With r2SCAN+rVV10, we obtain for non-crystalline Si$_{12}$Te$_{82}$Se$_{6}$ (at.%) (remark: a learned potential made the glass) a density of 5.200 g/cm³, a Young's modulus of 18.370 GPa, a mean coordination of 2.352, a mean bond length of 2.683 Å and a formation energy of 0.053 eV/atom.
Calculations on LuGeBi (No. 63) with GGA-PBEsol yield a density of 10.65 g/cm³, a mean distance to the nearest neighbour of 2.919 Å, a lattice constant a of 4.403 Å, a lattice constant b of 15.66 Å, a lattice constant c of 4.128 Å and a mean distance from the Lu site to its 12 nearest neighbours of 3.230 Å.
With r²SCAN, we obtain for Hg$_{2}$Mg$_{3}$Ba (No. 12) a density of 6.20 g/cm³, an energy above competing phases of 11 meV/atom, a cohesive energy of 1.69 eV/atom and a states at Fermi level of 0.57 per eV per atom.
Calculations on non-crystalline SiO$_{2}$–Al$_{2}$O$_{3}$–P$_{2}$O$_{5}$ (71.8 mol% SiO$_{2}$, 19.2 mol% Al$_{2}$O$_{3}$, 9 mol% P$_{2}$O$_{5}$) with r2SCAN+rVV10 (remark: a learned potential made the glass) yield a density of 2.347 g/cm³, a Young's modulus of 72.453 GPa, a mean coordination of the cations of 4.039, a mean bond length of 1.648 Å and a formation energy of -2.931 eV/atom.
Calculations on amorphous Co73B22Zr5 with r²SCAN (remark: a learned potential made the glass) yield a density of 8.17 g/cm³.
Calculations on NaP5 (Pnma) with r2SCAN+rVV10 yield a density of 2.39 g/cm³, an energy above competing phases of -2 meV/atom and a cohesive energy of 3.40 eV/atom.
Calculations on Rh$_{4}$BaSi$_{3}$ (No. 123) with r²SCAN yield a density of 7.25 g/cm³, an energy above competing phases of 24 meV/atom, a cohesive energy of 5.58 eV/atom and a states at Fermi level of 0.30 per eV per atom.
Calculations on cesium zinc selenide (Cs4ZnSe3) (P213) with r2SCAN+rVV10 yield a density of 4.45 g/cm³, an energy above competing phases of 22 meV/atom and a cohesive energy of 2.87 eV/atom.
With r²SCAN, we obtain for BeTaHfSi (No. 11) a density of 11.01 g/cm³, a cohesive energy of 6.33 eV/atom and a states at Fermi level of 0.376 per eV per atom.
With r²SCAN, we obtain for Mn4FeGe3 (P-31m) a density of 7.39 g/cm³, an energy above competing phases of -6 meV/atom, a cohesive energy of 3.83 eV/atom and a states at Fermi level of 0.38 per eV per atom.
Calculations on MoAl$_{2}$GaTe$_{6}$ (No. 13) with r2SCAN+rVV10 yield a density of 6.05 g/cm³, an energy above competing phases of 174 meV/atom, a cohesive energy of 3.42 eV/atom and a states at Fermi level of 0.31 per eV per atom.
With r²SCAN, we obtain for Zn$_{3}$GdP$_{3}$ (No. 194) a density of 5.42 g/cm³ and an energy above competing phases of -26 meV/atom.
Calculations on indium titanate (No. 62) with r²SCAN yield a density of 6.23 g/cm³, an energy above competing phases of 0 meV/atom and a cohesive energy of 5.36 eV/atom. Measurements on it find a density of 6280 kg/m³, or 6.28 g/cm³.
With r²SCAN, we obtain for Mg3InN3 (P-31m) a density of 4.28 g/cm³, an energy above competing phases of 261 meV/atom and a cohesive energy of 3.55 eV/atom.
With r²SCAN, we obtain for Zn$_{8}$IrRh$_{2}$ (No. 71) a density of 9.93 g/cm³.
Calculations on Ti2O3 (Fddd) with r2SCAN+U yield a density of 4.32 g/cm³ and an energy above competing phases of 82 meV/atom. In experiments on Ti2O3 (corundum, R-3c), the density is 4.49 g/cm³.
With r²SCAN, we obtain for BeHfSi (No. 194) a density of 8.53 g/cm³, an energy above competing phases of -89 meV/atom, a cohesive energy of 5.65 eV/atom and a states at Fermi level of 0.12 per eV per atom.
With r²SCAN, we obtain for Zn2SiS2 (Pmn21) a density of 3.76 g/cm³, an energy above competing phases of 30 meV/atom and a cohesive energy of 3.46 eV/atom.
With r2SCAN+rVV10, we obtain for IrSF (No. 76) a density of 9.01 g/cm³, an energy above competing phases of 214 meV/atom and a cohesive energy of 4.64 eV/atom.
Calculations on non-crystalline Ta$_{2}$O$_{5}$–TeO$_{2}$ (26.6 mol% Ta$_{2}$O$_{5}$, 73.4 mol% TeO$_{2}$) with r2SCAN+rVV10 (remark: a learned potential made the glass) yield a density of 6.26 g/cm³.
With r²SCAN, we obtain for Tm5URu6 (Immm) a density of 12.61 g/cm³, an energy above competing phases of -92 meV/atom and a states at Fermi level of 0.45 per eV per atom.
With r²SCAN, we obtain for Zr4CuAu3AlGa3 (R3m) a density of 8.743 g/cm³, a mean distance to the nearest neighbour of 2.631 Å, a lattice constant a of 8.769 Å, a lattice constant c of 10.74 Å, a mean distance from Au to its 8 nearest neighbours of 2.707 Å and a mean distance from Cu to its 8 nearest neighbours of 2.621 Å.
Calculations on AuTaWTe5 (C2/m) with r2SCAN+rVV10 yield a density of 9.03 g/cm³, an energy above competing phases of 91 meV/atom, a cohesive energy of 4.27 eV/atom and a states at Fermi level of 0.27 per eV per atom.
With r²SCAN, we obtain for Nb$_{2}$Se (No. 12) a density of 7.15 g/cm³, an energy above competing phases of 23 meV/atom, a cohesive energy of 5.73 eV/atom and a states at Fermi level of 0.59 per eV per atom.
Calculations on Na3P (Pmmn) with r²SCAN yield a density of 1.96 g/cm³ and an energy above competing phases of 49 meV/atom. In the lab, Na3P (P63/mmc) shows a density of 1.74 g/cm³.
With r²SCAN, we obtain for TaNaN$_{2}$ (No. 146) a density of 5.14 g/cm³, an energy above competing phases of 69 meV/atom and a cohesive energy of 5.70 eV/atom.
Calculations on Co$_{4}$ZrLu (No. 216) with GGA-PBEsol yield a density of 10.39 g/cm³, an energy above competing phases of 5 meV/atom and a states at Fermi level of 1.04 per eV per atom.
With GGA-PBEsol, we obtain for RhLi$_{4}$H$_{4}$ (No. 87) a density of 2.86 g/cm³ and a states at Fermi level of 0.14 per eV per atom. In experiments on it, the density is 2.707 g/cm³ (tetragonal, single crystal, single-crystal X-ray diffraction).
Calculations on CuBa$_{2}$Br$_{6}$ (No. 139) with r²SCAN yield a density of 5.029 g/cm³, a mean distance to the nearest neighbour of 2.861 Å, a lattice constant a of 5.265 Å, a lattice constant c of 19.48 Å and a mean distance from the Br site to its first shell of neighbours of 3.363 Å.
With r²SCAN, we obtain for Nd$_{4}$C$_{3}$O$_{4}$ (No. 10) a density of 6.19 g/cm³ and an energy above competing phases of 82 meV/atom.
Calculations on non-crystalline B$_{2}$O$_{3}$–GeO$_{2}$–ZrO$_{2}$–SiO$_{2}$ (19 mol% B$_{2}$O$_{3}$, 27.4 mol% GeO$_{2}$, 27.4 mol% ZrO$_{2}$, 26.2 mol% SiO$_{2}$) with r2SCAN+rVV10 (remark: a learned potential made the glass) yield a density of 3.31 g/cm³.
Calculations on Ti$_{2}$Se$_{5}$ (No. 63) with r2SCAN+rVV10 yield a density of 4.84 g/cm³, an energy above competing phases of 73 meV/atom, a cohesive energy of 4.38 eV/atom and a states at Fermi level of 0.04 per eV per atom.